PtGeS in Pmn2$_1$, orthorhombic
functional: r2SCAN
mean sound velocity (Debye average): 3.08 km s⁻¹
maximum sound velocity over all directions: 5.75 km s⁻¹
slowest speed of sound in any crystal direction: 2.12 km s⁻¹
acoustic impedance Z (polycrystal): 47.7 MRayl
minimum lattice thermal conductivity at 300 K (Cahill model): 0.80 W/(m·K)

Li2MgGeO4 in Pc
functional: r2SCAN
mean sound velocity (Debye average): 4.12 km s⁻¹
maximum sound velocity over all directions: 7.00 km s⁻¹
slowest speed of sound in any crystal direction: 3.54 km s⁻¹
acoustic impedance Z (polycrystal): 22.2 MRayl
minimum lattice thermal conductivity at 300 K (Cahill model): 1.29 W/(m·K)